Calculated properties

Within DFT (r2SCAN), the (001) surface of iridium sulfide (Ir2S3) in Pbcn (a half layer of S termination above S and Ir) is found to have an outward displacement of the outermost S atoms relative to the slab centre of -0.16 Å. The (100) surface of Mo-Pd compound MoPd7 in I4/mmm (film thickness 7.8 Å) was studied in r2SCAN+SOC, where its theoretical bandgap energy equals 0.0 eV.